Simulation summary

Task: estimate the r2SCAN with HSE06 band edges result for Si at the N position in Ba(N3)2 in P2_1/m, monoclinic (Wyckoff position 2e at (0.35, 0.25, 0.89), chemical potentials fixed by the host's decomposition products).
Answer: ΔEf(q = +2) with the Fermi energy at the VBM 2.04 eV, ΔEf(q = 0) with the Fermi energy at the VBM 5.33 eV and ΔEf(q = -1) with the Fermi energy at the VBM 7.73 eV

Task: estimate the r2SCAN with HSE06 band edges result for Al at the Ti position in HfTi3O8 in P-1, triclinic (2i site at (0.23, 0.79, 0.52), under the growth conditions most favorable for the defect).
Answer: ΔEf(q = +1) with the Fermi energy at the VBM 0.86 eV and ΔEf(q = -1) with the Fermi energy at the VBM 2.53 eV

Q: What does r2SCAN with HSE06 band edges give for Mg on Al's site in AlN in F-43m (in the growth that favours it most) (remark: further charges may be stable)?
A: The ΔEf(q = 0) with the Fermi energy at the VBM is 2.28 eV and the ΔEf(q = -1) with the Fermi energy at the VBM is 3.59 eV.

Q: What does r2SCAN with HSE06 band edges give for Cu at the Li position in rock salt LiH (in the growth limit that most favours this defect)?
A: The ΔEf(q = +4) with the Fermi energy at the VBM is -0.74 eV, the ΔEf(q = +3) with the Fermi energy at the VBM is -1.10 eV, the ΔEf(q = +2) with the Fermi energy at the VBM is -1.06 eV, the ΔEf(q = +1) with the Fermi energy at the VBM is -0.22 eV and the ΔEf(q = 0) with the Fermi energy at the VBM is 1.35 eV.

Task: estimate the r2SCAN with HSE06 band edges result for N at the S position in Y3GaS6 in Cmc2_1, orthorhombic (Wyckoff site 8b, x = 0.16, y = 0.23, z = 0.8, growth conditions minimizing the defect formation energy).
Answer: ΔEf(q = +1) with the Fermi energy at the VBM 1.81 eV, ΔEf(q = 0) with the Fermi energy at the VBM 2.85 eV and ΔEf(q = -1) with the Fermi energy at the VBM 3.47 eV

Task: estimate the r2SCAN with HSE06 band edges result for a Hg-site vacancy in MgHgO2 in R-3m, rhombohedral (μi fixed by the host's decomposition phases).
Answer: ΔEf(q = +2) with the Fermi energy at the VBM 0.31 eV, ΔEf(q = +1) with the Fermi energy at the VBM 0.65 eV, ΔEf(q = 0) with the Fermi energy at the VBM 2.46 eV, ΔEf(q = -1) with the Fermi energy at the VBM 4.88 eV and ΔEf(q = -2) with the Fermi energy at the VBM 7.43 eV

Q: What does r2SCAN with HSE06 band edges give for Cl at the O position in Li5TaO5 in C2/m, monoclinic (4i site at (0.16, 0, 0.82), under the growth conditions most favorable for the defect) (remark: further charges may be stable)?
A: The ΔEf(q = +1) with the Fermi energy at the VBM is -2.19 eV and the ΔEf(q = 0) with the Fermi energy at the VBM is 2.24 eV.

Task: estimate the r2SCAN+rVV10 with HSE06 band edges result for Si at the Al position in BaGaAlTe4 in P4/nbm, tetragonal (in the growth limit that most favours this defect).
Answer: ΔEf(q = +1) with the Fermi energy at the VBM -0.66 eV and ΔEf(q = 0) with the Fermi energy at the VBM 0.80 eV

Task: estimate the r2SCAN with HSE06 band edges result for Zr on Sr's site in Sr2Zr7O16 in R-3 (in the growth that favours it most) (remark: further charges may be stable).
Answer: ΔEf(q = +2) with the Fermi energy at the VBM -7.22 eV and ΔEf(q = 0) with the Fermi energy at the VBM 1.36 eV

Task: estimate the r2SCAN with HSE06 band edges result for a S-site vacancy in Cu2CdGeTe2S2 in C2, monoclinic (in the growth limit that most favours this defect) (remark: further charges may be stable).
Answer: ΔEf(q = 0) with the Fermi energy at the VBM 1.23 eV

Q: What does r2SCAN with HSE06 band edges give for Li at the Cd position in Ag2CdZn3Ga2S8 in P1, triclinic (in the growth limit that most favours this defect) (remark: further charges may be stable)?
A: The ΔEf(q = +1) with the Fermi energy at the VBM is 1.22 eV, the ΔEf(q = 0) with the Fermi energy at the VBM is 0.95 eV and the ΔEf(q = -1) with the Fermi energy at the VBM is 1.35 eV.

Task: estimate the r2SCAN+rVV10 with HSE06 band edges result for In on Cd's site in Mg2CdZn2Te5 in I-4m2 (in the growth that favours it most).
Answer: ΔEf(q = +1) with the Fermi energy at the VBM -0.97 eV and ΔEf(q = -1) with the Fermi energy at the VBM 3.00 eV